{"formula": "CCr2Ge MAX phase", "xc": "HSE06", "E_form [eV/atom]": 0.05}
{"formula": "RuH2Cl6", "sg": "C2/c", "xc": "r2SCAN+rVV10", "m*_DOS (electrons) [m_0]": 6.8, "conduction-band effective DOS at room temperature [cm⁻³]": 4.5e+20, "energy offset of the next same-spin conduction band [eV]": 0.00, "energy of the opposite-spin conduction band minimum above the CBM [eV]": 1.39, "mh* [m_0]": 4.8, "hole density-of-states effective mass [m_0]": 5.0}
{"formula": "Y2Ni9Ga", "sg": "Cmmm", "xc": "r²SCAN", "principal EFG component Vzz at the Y site [×10²¹ V/m²]": 7.49, "asymmetry parameter η of the Y EFG tensor": 0.23, "principal EFG component Vzz at the Ga site [×10²¹ V/m²]": 8.18, "asymmetry parameter η of the Ga EFG tensor": 0.76, "Ga NQCC (absolute value) [MHz]": 33.8, "frequency of the uppermost Ga NQR line [MHz]": 18.4}
{"formula": "rock-salt CaO", "sg": "Fm-3m", "case": "magnesium replacing calcium", "xc": "r2SCAN with HSE06 band edges", "emission linewidth at room temperature for electron capture by the +1 charge state [eV]": 0.58}
{"formula": "monoclinic F8MgO2V2", "sg": "C2/m", "xc": "HSE06", "calculated minimum direct band gap [eV]": 5.42, "calculated Eg (with SOC) [eV]": 5.42}
{"formula": "hexagonal AlC2SZr4", "sg": "P-6m2", "xc": "r²SCAN", "free-carrier plasma frequency [eV]": 2.95, "vF,rms [×10⁵ m/s]": 4.95, "product of electrical resistivity ρ and carrier mean free path λ [×10⁻¹⁶ Ω m²]": 28.7, "minimum plasma energy ħω_p [eV]": 1.81, "maximum Drude plasma frequency [eV]": 3.37, "electrical resistivity times electron mean free path (ρ·λ) for transport along the best axis [×10⁻¹⁶ Ω m²]": 22.3}
{"formula": "amorphous (HfO2)0.565(SiO2)0.348(La2O3)0.087", "xc": "r2SCAN+rVV10", "remark": "a learned potential made the glass", "average BEC of Hf [e]": 4.73, "average BEC of La [e]": 4.17, "average BEC of O [e]": -2.21, "average BEC of Si [e]": 3.43}
{"formula": "tetragonal O3PbTi", "xc": "r²SCAN", "Froehlich coupling parameter of the electron polaron": 2.50, "electron polaron binding energy Ep [meV]": 166, "polaron mass for electrons [m_0]": 2.5, "hole Fröhlich parameter αh": 1.60, "Eb (hole polaron) [meV]": 106, "m* (hole polaron) [m_0]": 0.76}